DFT results

At the DFT-r2SCAN level, La2TcFeSi2 (P-4m2, no. 115) shows a volume of the conventional unit cell of 127.3 Å³ and a number of formula units Z of 1.
According to DFT-r2SCAN, Ni3Co2Se8 (C2/m, no. 12) has a volume of the conventional unit cell (Z = 2) of 461.2 Å³.
At the DFT-r2SCAN level, Na2AgAsS4 (I-4) shows a volume of the conventional unit cell of 370.8 Å³ and a number of atoms in the cell of 16.
At the DFT-PBEsol level, cobalt disulfide (CoS2) (Pa-3, no. 205) shows a volume of the conventional unit cell of 157.8 Å³, a number of atoms in the cell of 12 and a volume per atom of 13.15 Å³.
According to DFT-PBE, cubic perovskite PbMoO3 (Pm-3m) has a volume of the conventional unit cell (Z = 1) of 64.85 Å³.
According to PET-OMat-S (machine-learned potential), SrZn2InSi (I4mm, no. 107) has a volume of the conventional unit cell of 219.6 Å³ and a number of formula units Z of 2.
According to DFT-HSE06, Sr2Ga3Al (P-6m2) has a volume of the conventional unit cell of 159.5 Å³ and a number of formula units Z of 1.
According to DFT-r2SCAN, Sc5HfN4 (C2/m, no. 12) has a volume of the conventional unit cell (20 atoms) of 279.6 Å³ and a volume per atom of 13.98 Å³.
According to revTPSS, Ti2MoNi (P4/mmm, no. 123) has a volume of the conventional unit cell (Z = 1) of 57.53 Å³.
At the PET-OMat-S (machine-learned potential) level, Mn3Fe3PtCo (P4mm, no. 99) shows a volume of the conventional unit cell (Z = 1) of 95.11 Å³.
According to DFT-r2SCAN, CdCrPa2O8 (I-4, no. 82) has a volume of the conventional unit cell of 302.4 Å³ and a number of formula units Z of 2.
At the mBEEF level, ScHfRh2 (Fm-3m, no. 225) shows a volume of the conventional unit cell (16 atoms) of 267.3 Å³.
At the DFT-r2SCAN level, W5Ni2Rh2Ir7 (Pm, no. 6) shows a volume of the conventional unit cell of 225.9 Å³ and a number of atoms in the cell of 16.
At the TPSS level, RbLiCrO4 (P63, no. 173) shows a volume of the conventional unit cell of 239.4 Å³ and a number of atoms in the cell of 14.
At the DFT-r2SCAN level, Ca6RuPd2 (P-62m, no. 189) shows a volume of the conventional unit cell (9 atoms) of 235.1 Å³.
At the DFT-r2SCAN level, MgRhZn2 (I4/mmm, no. 139) shows a volume of the conventional unit cell of 114.0 Å³ and a number of atoms in the cell of 8.
At the DFT-r2SCAN level, InGaAs2 (P3m1, no. 156) shows a volume of the conventional unit cell of 307.2 Å³, a number of atoms in the cell of 12 and a volume per atom of 25.60 Å³.
According to rev-vdW-DF2, 1T-hafnium diselenide has a volume of the conventional unit cell of 74.51 Å³ and a number of atoms in the cell of 3.
According to MACE-MPA-0 (machine-learned potential), MgCdZn2O4 (I-4m2) has a volume of the conventional unit cell of 176.6 Å³ and a number of atoms in the cell of 16.
At the r2SCAN+rVV10 level, GaSb3O6 (P-1, no. 2) shows a volume of the conventional unit cell of 320.6 Å³, a number of formula units Z of 2 and a volume per atom of 16.03 Å³.
At the r2SCAN+rVV10 level, FrKSb3 (Fmmm, no. 69) shows a volume of the conventional unit cell (Z = 8) of 1748 Å³.
At the DFT-r2SCAN level, LuCuOS (R-3m, no. 166) shows a volume of the conventional unit cell (hexagonal axes, 24 atoms) of 353.4 Å³.
According to DFT-PBE, silver (Ag) (R-3m, no. 166) has a volume of the conventional unit cell (hexagonal axes, 9 atoms) of 160.5 Å³.
According to DFT-PBEsol, CdSnS2 (Pmmm) has a volume of the conventional unit cell of 260.9 Å³, a number of formula units Z of 3 and a volume per atom of 21.74 Å³.